First-principles data

| Formula | Space group | Functional | Remark | Result |
|---|---|---|---|---|
| Sc3CrPd12 | P4/mmm | r²SCAN | - | volume of the conventional unit cell (16 atoms) 247.7 Å³ |
| KFe₂P₄ | No. 139 | r²SCAN | - | conventional cell volume 237.7 Å³; number of formula units Z 2; volume per atom 16.98 Å³ |
| In₆N₃PAs₂ | No. 157 | r²SCAN | - | conventional cell volume 253.7 Å³; number of formula units Z 1 |
| SrCuO2 | Cmcm | MACE-MPA-0 (machine-learned potential) | - | cell volume 235.7 Å³; number of formula units Z 4 |
| Zr₂Mn₅Sn₃ | No. 139 | r²SCAN | - | unit cell volume 381.4 Å³; number of atoms in the cell 20 |
| Pt₃S₂Se₄ | No. 12 | optB88-vdW | doubtful: it relaxed to a cell whose proportions differ from the given one's by over 8% | cell volume (Z = 2) 379.0 Å³ |
| Cu₃NbSe₂Te₂ | No. 35 | PET-OMAD-S (machine-learned potential) | - | cell volume V 377.3 Å³; number of atoms in the cell 16 |
| Mo2GaC MAX phase | P63/mmc | PET-OMat-S (machine-learned potential) | - | volume of the unit cell 107.6 Å³; number of formula units Z 2 |